First-principles data

PET-OMAD-S (machine-learned potential) run on RuPt2Ag (P4/mmm) finished: elastic stiffness constant C44 = 87.47 GPa, Voigt-Reuss-Hill Poisson ratio ν_VRH = 0.309, longitudinal sound velocity vl (polycrystalline) = 4.496 km s⁻¹, transverse wave speed cT in a polycrystalline solid = 2.365 km s⁻¹, Debye temperature derived from elastic moduli = 319.6 K
PET-MAD-S 1.6 (machine-learned potential) run on HfSiSe (P4/nmm) finished: elastic stiffness constant C44 = 75.03 GPa, Voigt-Reuss-Hill Poisson ratio ν_VRH = 0.209, longitudinal sound velocity vl (polycrystalline) = 4.374 km s⁻¹, transverse wave speed cT in a polycrystalline solid = 2.652 km s⁻¹, Debye temperature derived from elastic moduli = 330.2 K
GGA-PBEsol run on ordered PdIn0.5Al0.5 (Fm-3m) finished: elastic stiffness constant C44 = 45.36 GPa, direction-averaged ωp = 8.046 eV, (ρλ)_avg over directions = 8.459 10⁻¹⁶ Ω m², Voigt-Reuss-Hill Poisson ratio ν_VRH = 0.407, longitudinal sound velocity vl (polycrystalline) = 4.557 km s⁻¹, transverse wave speed cT in a polycrystalline solid = 1.806 km s⁻¹
MACE-MPA-0 (machine-learned potential) run on Zr2AlO (P63/mmc) (remark: doubtful: it relaxed to a cell whose proportions differ from the given one's by over 8%) finished: elastic stiffness constant C44 = 89.34 GPa, Voigt-Reuss-Hill Poisson ratio ν_VRH = 0.311, longitudinal sound velocity vl (polycrystalline) = 6.243 km s⁻¹, transverse wave speed cT in a polycrystalline solid = 3.267 km s⁻¹, Debye temperature derived from elastic moduli = 427.4 K
MACE-MPA-0 (machine-learned potential) run on CrNi2Pd (P4/mmm) finished: elastic stiffness constant C44 = 129.6 GPa, Voigt-Reuss-Hill Poisson ratio ν_VRH = 0.261, longitudinal sound velocity vl (polycrystalline) = 5.757 km s⁻¹, transverse wave speed cT in a polycrystalline solid = 3.273 km s⁻¹, Debye temperature derived from elastic moduli = 464.4 K
PET-MAD-S 1.6+D3(BJ) (machine-learned potential) run on NaGeSb (P3m1) finished: elastic stiffness constant C44 = 15.88 GPa, Voigt-Reuss-Hill Poisson ratio ν_VRH = 0.256, longitudinal sound velocity vl (polycrystalline) = 3.556 km s⁻¹, transverse wave speed cT in a polycrystalline solid = 2.038 km s⁻¹, Debye temperature derived from elastic moduli = 225.6 K
PET-MAD-S 1.6 (machine-learned potential) run on WRh2Al (P4/mmm) finished: elastic stiffness constant C44 = 135.4 GPa, Voigt-Reuss-Hill Poisson ratio ν_VRH = 0.269, longitudinal sound velocity vl (polycrystalline) = 5.481 km s⁻¹, transverse wave speed cT in a polycrystalline solid = 3.083 km s⁻¹, Debye temperature derived from elastic moduli = 424.2 K
SevenNet-l3i5 (machine-learned potential) run on Ca5Mg (P4/mmm) (remark: doubtful: it relaxed to a cell whose proportions differ from the given one's by over 8%) finished: elastic stiffness constant C44 = 11.45 GPa, Voigt-Reuss-Hill Poisson ratio ν_VRH = 0.317, longitudinal sound velocity vl (polycrystalline) = 4.165 km s⁻¹, transverse wave speed cT in a polycrystalline solid = 2.157 km s⁻¹, Debye temperature derived from elastic moduli = 212.5 K
GGA-PBEsol run on Cs3SO4H (P-43m) finished: elastic stiffness constant C44 = 10.51 GPa, Voigt-Reuss-Hill Poisson ratio ν_VRH = 0.276, longitudinal sound velocity vl (polycrystalline) = 3.019 km s⁻¹, transverse wave speed cT in a polycrystalline solid = 1.680 km s⁻¹, Debye temperature derived from elastic moduli = 195.5 K
PET-OMAD-S (machine-learned potential) run on ZrTi2Ag (P4/mmm) finished: elastic stiffness constant C44 = 61.56 GPa, Voigt-Reuss-Hill Poisson ratio ν_VRH = 0.356, longitudinal sound velocity vl (polycrystalline) = 4.562 km s⁻¹, transverse wave speed cT in a polycrystalline solid = 2.154 km s⁻¹, Debye temperature derived from elastic moduli = 275.3 K
PET-OMat-S (machine-learned potential) run on Fe3AlGe2 (P4/mmm) finished: elastic stiffness constant C44 = 61.32 GPa, frequency of the highest optical mode at Γ in the computed cell = 350.5 cm^-1, Voigt-Reuss-Hill Poisson ratio ν_VRH = 0.308, longitudinal sound velocity vl (polycrystalline) = 5.949 km s⁻¹, transverse wave speed cT in a polycrystalline solid = 3.131 km s⁻¹, Debye temperature derived from elastic moduli = 456.9 K
PET-MAD-S 1.6+D3(BJ) (machine-learned potential) run on LiBa2CuSb2 (P-6m2) finished: elastic stiffness constant C44 = 30.62 GPa, Voigt-Reuss-Hill Poisson ratio ν_VRH = 0.200, longitudinal sound velocity vl (polycrystalline) = 3.796 km s⁻¹, transverse wave speed cT in a polycrystalline solid = 2.325 km s⁻¹, Debye temperature derived from elastic moduli = 247.0 K
SevenNet-l3i5 (machine-learned potential) run on MgZn2Al2O6 (R3m) finished: elastic stiffness constant C44 = 50.21 GPa, Voigt-Reuss-Hill Poisson ratio ν_VRH = 0.351, longitudinal sound velocity vl (polycrystalline) = 7.381 km s⁻¹, transverse wave speed cT in a polycrystalline solid = 3.532 km s⁻¹, Debye temperature derived from elastic moduli = 534.0 K
HSE run on TiTaNiAl5 (P4/mmm) (remark: doubtful) finished: elastic stiffness constant C44 = 76.98 GPa, Voigt-Reuss-Hill Poisson ratio ν_VRH = 0.271, longitudinal sound velocity vl (polycrystalline) = 5.998 km s⁻¹, transverse wave speed cT in a polycrystalline solid = 3.363 km s⁻¹, Debye temperature derived from elastic moduli = 449.2 K
PET-OMat-S (machine-learned potential) run on Mo3MnAl2C2 (P3m1) finished: elastic stiffness constant C44 = 111.8 GPa, Voigt-Reuss-Hill Poisson ratio ν_VRH = 0.271, longitudinal sound velocity vl (polycrystalline) = 6.617 km s⁻¹, transverse wave speed cT in a polycrystalline solid = 3.708 km s⁻¹, Debye temperature derived from elastic moduli = 525.2 K
MACE-MPA-0 (machine-learned potential) run on ordered Mg0.25Cd0.5Zn0.25Te (R3m) finished: elastic stiffness constant C44 = 11.05 GPa, Voigt-Reuss-Hill Poisson ratio ν_VRH = 0.336, longitudinal sound velocity vl (polycrystalline) = 3.284 km s⁻¹, transverse wave speed cT in a polycrystalline solid = 1.633 km s⁻¹, Debye temperature derived from elastic moduli = 167.7 K